r2SCAN predicts that rhombohedral Co₁₅Ni₂Th₂ (R3̄m) has a net magnetic moment of 24.68 μB per formula unit.
r²SCAN+rVV10 gives tetragonal aluminum phosphide (AlP) (P4/nmm) a net magnetic moment of 0.00 μB/formula unit.
HSE06 predicts that rhombohedral AlGaO₃ (R3̄) has a net moment of 0.00 μB/formula unit.
PBE+U predicts that orthorhombic Mg₂MnO₄ (Pbam) (remark: another spin order may be lower) has a total magnetic moment of 3.00 μB per formula unit.
HSE06 predicts that cubic Ni₇O₈ (Fm3̄m) has a total spin moment of 0.00 μB per formula unit.
r2SCAN gives orthorhombic MnRu₃ (Pmmn) a total spin moment per formula unit of 0.00 μB.
r²SCAN+rVV10 predicts that Dy6Co2Sn (Immm) (remark: 4f moments left out) has a total magnetic moment of 0.00 μB per formula unit.
HSE06 gives tetragonal Ag₂GaInSe₄ (I4̄) a net moment per formula unit of 0.00 μB.
r2SCAN predicts that wurtzite zinc sulfide has a net moment of 0.00 μB/formula unit.
HSE06 predicts that monoclinic Al₃Co₂Fe₇ (C2/m) (remark: another spin order may be lower) has a total magnetization per formula unit of 21.34 μB.
r2SCAN predicts that cubic MnPb₄ (Im3̄m) (remark: another spin order may be lower) has a magnetic moment per formula unit of 4.02 μB.
r2SCAN gives hexagonal Fe₃Mo₂W₂ (P6/mmm) a magnetic moment of 0.00 μB/formula unit.
r2SCAN gives Na2CuCoF6 (P1) a total spin moment of 2.0 μB per formula unit.
PBE predicts that orthorhombic B₃Ce₂Ir₆ (Pmm2) has a magnetic moment of 1.20 μB/formula unit.
vdW-DF3-opt2 predicts that orthorhombic AuSTl (Cmcm) has a total magnetic moment of 0.00 μB per formula unit.
r²SCAN+rVV10 predicts that orthorhombic InPd₂Sr (Pnma) has a total magnetic moment of 0.00 μB/formula unit.
r2SCAN predicts that orthorhombic HfMnMo (Imma) has a net moment of 0.00 μB/formula unit.
r2SCAN predicts that hexagonal Ca₃In₂Mg₃ (P6̄2m) has a net moment per formula unit of 0.38 μB.
r2SCAN gives orthorhombic Ga₂LaNi (Cmmm) a magnetic moment of 0.00 μB per formula unit.
r²SCAN+U gives triclinic AgCoF₆ (P1̄) a total spin moment per formula unit of 0.00 μB.
OFR2 gives orthorhombic Co₃FeNi₄ (Immm) (remark: another spin order may be lower) a net moment of 10.36 μB/formula unit.
r2SCAN gives tetragonal As₃BaLa₃S (P4/nmm) a magnetic moment of 0.00 μB per formula unit.
r²SCAN+U+rVV10 predicts that kusachiite (copper bismuth oxide) has a total magnetic moment of 0.00 μB per formula unit.
r2SCAN gives cubic CsCuH₂ (Fd3̄m) a magnetic moment of 0.00 μB/formula unit.